DFT results

1. FePtNi (Amm2): PBEsol cell volume (12 atoms) 148.9 Å³
2. ZrVP (Pnma): r2SCAN cell volume (12 atoms) 183.4 Å³
3. Hf<sub>4</sub>N<sub>4</sub>SO (Cm): PBE cell volume 413.4 Å³, number of atoms in the cell 20
4. AlCu<sub>2</sub>Li (Fm-3m): LDA cell volume (Z = 4) 190.4 Å³
5. Hf3Zr2CoSn3 (P63/mcm): r2SCAN cell volume 371.5 Å³, number of atoms in the cell 18
6. zinc-blende ZnSe: AM05 cell volume 185.2 Å³, number of formula units Z 4, volume per atom 23.15 Å³
7. ThMn<sub>2</sub>La<sub>2</sub>P<sub>2</sub>O<sub>4</sub> (I4/mmm): HSE06 cell volume (Z = 2) 381.9 Å³
8. YbTaO2N (Pnma): r2SCAN cell volume 242.8 Å³, number of formula units Z 4
9. Sn<sub>2</sub>ZrO<sub>6</sub> (P4<sub>2</sub>/mnm): HSE06 cell volume 221.4 Å³, number of formula units Z 2
10. Na<sub>2</sub>RbAs (Fm-3m): SevenNet-l3i5 (machine-learned potential) cell volume 439.9 Å³, number of atoms in the cell 16
11. MnTlLiBr<sub>4</sub> (I-4): r²SCAN+U+rVV10 cell volume (Z = 2) 436.1 Å³, volume per atom 31.15 Å³
12. H<sub>4</sub>MgCdO<sub>4</sub> (C2/m): PET-MAD-S 1.6+D3(BJ) (machine-learned potential) cell volume 176.7 Å³, number of formula units Z 2
13. VRbI<sub>3</sub> (P6<sub>3</sub>/mmc): PBEsol (remark: not the ground state) cell volume (Z = 2) 365.1 Å³
14. PbTiO4 (Pc): r²SCAN+rVV10 cell volume (Z = 6) 420.8 Å³
15. SrNbO3 (Imma): PBE cell volume 266.9 Å³, number of atoms in the cell 20
16. InCuGe<sub>2</sub>O<sub>6</sub> (R3): SevenNet-0 (machine-learned potential) cell volume (hexagonal axes, Z = 3) 321.9 Å³
17. Co<sub>7</sub>Cr<sub>3</sub> (C2/m): MACE-MPA-0 (machine-learned potential) cell volume 217.0 Å³, number of formula units Z 2, volume per atom 10.85 Å³
18. B4 magnesia: PBE cell volume (4 atoms) 49.77 Å³
19. KNO3 (P6322): r2SCAN cell volume (10 atoms) 173.4 Å³, volume per atom 17.34 Å³
20. Al<sub>3</sub>ZnMg<sub>2</sub>Sb<sub>3</sub>Te<sub>3</sub> (Cm): PBEsol cell volume (24 atoms) 729.2 Å³
21. PtSn<sub>2</sub>S<sub>3</sub>Se<sub>3</sub> (P3m1): HSE06+D3 cell volume (Z = 1) 208.9 Å³
22. Cu<sub>2</sub>Pd<sub>9</sub>Mn (P4/mmm): r2SCAN cell volume (12 atoms) 172.6 Å³
23. Sr<sub>6</sub>As<sub>3</sub>ICl<sub>2</sub> (C2/m): TM cell volume 773.5 Å³, number of atoms in the cell 24
24. ordered Mg<sub>0.625</sub>Hg<sub>0.375</sub> (P6<sub>3</sub>/mcm): PBE cell volume (16 atoms) 355.1 Å³, volume per atom 22.19 Å³